Calculated properties

B5Re4Zr (Cmcm)
functional: r2SCAN
ΔHf: -0.28 eV atom⁻¹